First-principles data

compound, symmetry, theory, result
EuGe2Mg2, "Fmmm, no. 69", PET-OMat-S (machine-learned potential), unit-cell volume (Z = 4) 457.3 Å³
Ti3Al, Pm-3n, r²SCAN+SOC, unit-cell volume (Z = 2) 133.3 Å³
InGaTe2, P-3m1, r²SCAN+D3(BJ), unit-cell volume 265.4 Å³; number of atoms in the cell 8
MoNi3, "P63/mmc, no. 194", r2SCAN, unit-cell volume 92.66 Å³; number of atoms in the cell 8
hexagonal La2O2S, -, LDA, unit-cell volume 95.07 Å³; number of formula units Z 1
ordered In0.5Al0.5N, "I-42d, no. 122", PBE, unit-cell volume (16 atoms) 208.5 Å³
KCd6(P3O10)(P2O7)2, P21/m, r2SCAN, unit-cell volume 973.6 Å³; number of atoms in the cell 76
TiTaWAl, Imm2, SevenNet-0 (machine-learned potential), unit-cell volume (8 atoms) 131.9 Å³
AgInZr6, "Pm-3, no. 200", PET-MAD-S 1.6 (machine-learned potential), unit-cell volume (8 atoms) 175.0 Å³; volume per atom 21.87 Å³
NbOI2, C2, r²SCAN+rVV10, unit-cell volume 434.1 Å³; number of formula units Z 4
MgSnB4, P6/mmm, mBEEF, unit-cell volume 64.18 Å³; number of atoms in the cell 6
RuSnSe, P21/c, PET-OMAD-S (machine-learned potential), unit-cell volume (12 atoms) 238.1 Å³
SrSnO3, I4/mmm, r²SCANh, unit-cell volume 527.6 Å³; number of formula units Z 8
Ga2Se5, "P21212, no. 18", r²SCAN+rVV10, unit-cell volume (14 atoms) 356.7 Å³
Ce24CsO48, "C2/m, no. 12", r2SCAN, unit-cell volume 2190 Å³; number of formula units Z 2; volume per atom 15.00 Å³
GaGeMg4Pt2, "P-6m2, no. 187", SevenNet-0 (machine-learned potential), unit-cell volume (Z = 1) 144.4 Å³
F6K2MgZn, "Fm-3m, no. 225", SevenNet-l3i5 (machine-learned potential), unit-cell volume (40 atoms) 548.1 Å³; volume per atom 13.70 Å³
Ni9PdPt2, "Cmmm, no. 65", EAM (force field), unit-cell volume (24 atoms) 278.8 Å³
Cu6Al, R-3, r2SCAN, "unit-cell volume (hexagonal axes, Z = 3) 249.9 Å³"
Pd3ScSi2, "C2/m, no. 12", r2SCAN, unit-cell volume (Z = 6) 569.9 Å³
PdNi7Ge4, P-3m1, r²SCAN+rVV10, unit-cell volume (12 atoms) 141.9 Å³
BaO6SrZr2, "Amm2, no. 38", SevenNet-0+D3(BJ) (machine-learned potential), unit-cell volume 297.4 Å³; number of formula units Z 2
C4TaZr3, "Cmmm, no. 65", BLYP, unit-cell volume (Z = 2) 207.5 Å³
AgCu2Ti, "I-4m2, no. 119", r²SCAN+SOC, unit-cell volume 113.1 Å³; number of formula units Z 2